Simulation summary

## rhombohedral C₁₈H₂₄FeN₁₄O₆ [R3̄], 57Fe Mössbauer spectroscopy
r²SCAN+rVV10 results
chemical isomer shift of Fe relative to metallic α-iron: 0.44 mm/s
Mössbauer quadrupole splitting of iron: -0.13 mm/s
EFG tensor eigenvalue Vzz for Fe: -0.81 ×10²¹ V/m²
EFG asymmetry (Fe): 0.00